DFT results

crystal & space group & functional & result \\
\hline
La2Tm6CP6 & Fm-3m & r2SCAN meta-GGA & unit cell volume 1454 Å³; number of formula units Z 4 \\
Mg2PI & R3m & vdW-DF2 & volume of the conventional unit cell (hexagonal axes) 391.5 Å³; number of formula units Z 3; volume per atom 32.63 Å³ \\
BiCu4Pd & F-43m & PET-OMAD-S (machine-learned potential) & cell volume (24 atoms) 340.1 Å³ \\
Hf4FeAl2O & P-3m1 & DFT (PBEsol) & unit cell volume 131.1 Å³; number of atoms in the cell 8 \\
MnIrCaSi2 & I-4m2 & r2SCAN+rVV10 & unit cell volume (Z = 2) 163.8 Å³ \\
Ru3TiCN3 & P3m1 & MACE-MPA-0 (machine-learned potential) & unit cell volume 84.98 Å³; number of formula units Z 1 \\
GeSbAsTe & R3m & vdW-DF3-opt2 & cell volume (hexagonal axes, 12 atoms) 322.8 Å³ \\
HfO2 & Pmn21 & r2SCAN meta-GGA & unit-cell volume 66.87 Å³; number of atoms in the cell 6 \\